Simulation summary

- SrInO3 (Pm-3m): HSE unit-cell volume (5 atoms) 70.22 Å³